Simulation summary

| Formula | Symmetry | System | measured | Method | Result |
|---|---|---|---|---|---|
| Na3NbO4 | I-43m | element: O | - | harmonic phonons in HSE06 (as a correction to r2SCAN's) | high-to-low edge ratio of the lowest-lying vibrational band gap with the HSE06 hybrid functional (1 for a gapless spectrum) 1.03; ZPE (HSE06) 60.0 meV/atom; vibrational entropy at 298 K (HSE06) 166.4 J/(mol K); heat capacity at 298 K in the harmonic approximation (HSE06) 160.0 J/(mol K); centroid of the O partial phonon DOS (HSE06) 425 cm⁻¹; HSE06-calculated mean force constant of the oxygen sublattice 200 N/m |
| ZrSi2O6 | P-31m | - | - | harmonic phonons in HSE06 (as a correction to r2SCAN's) | high-to-low edge ratio of the lowest-lying vibrational band gap with the HSE06 hybrid functional (1 for a gapless spectrum) 1; ZPE (HSE06) 93.9 meV/atom; vibrational entropy at 298 K (HSE06) 102.6 J/(mol K); heat capacity at 298 K in the harmonic approximation (HSE06) 139.5 J/(mol K) |
| Li2O2 | P42/mnm | element: Li | Li2O2 (P63/mmc): heat capacity 70.6 J/(mol K) (298 K); Li2O2 (hexagonal, P63/mmc): standard entropy 13.5 cal/(mol K) | harmonic phonons in HSE06 (as a correction to r2SCAN's) | high-to-low edge ratio of the lowest-lying vibrational band gap with the HSE06 hybrid functional (1 for a gapless spectrum) 1.07; ZPE (HSE06) 77.9 meV/atom; vibrational entropy at 298 K (HSE06) 62.4 J/(mol K); heat capacity at 298 K in the harmonic approximation (HSE06) 70.8 J/(mol K); centroid of the Li partial vibrational density of states (VDOS) in HSE06 438 cm⁻¹; HSE06-calculated mean force constant of the lithium sublattice 89 N/m |
| tetragonal GeO₂ | I4₁/amd | element: Ge | GeO2 (hexagonal, P3121): heat capacity 12.412 cal/(mol K) (298 K); GeO2 (phase not stated): standard entropy 55 J/(mol K) (298 K) | harmonic phonons in HSE06 (as a correction to r2SCAN's) | high-to-low edge ratio of the lowest-lying vibrational band gap with the HSE06 hybrid functional (1 for a gapless spectrum) 1.09; ZPE (HSE06) 83.5 meV/atom; vibrational entropy at 298 K (HSE06) 42.6 J/(mol K); heat capacity at 298 K in the harmonic approximation (HSE06) 50.7 J/(mol K); centroid of the Ge partial vibrational density of states (VDOS) in HSE06 290 cm⁻¹; HSE06-calculated mean force constant of the germanium sublattice 451 N/m |
| ZrSn2 | P6222 | - | - | harmonic phonons in HSE06 (as a correction to r2SCAN's) | high-to-low edge ratio of the lowest-lying vibrational band gap with the HSE06 hybrid functional (1 for a gapless spectrum) 1; ZPE (HSE06) 24.2 meV/atom; vibrational entropy at 298 K (HSE06) 114.9 J/(mol K); heat capacity at 298 K in the harmonic approximation (HSE06) 72.3 J/(mol K) |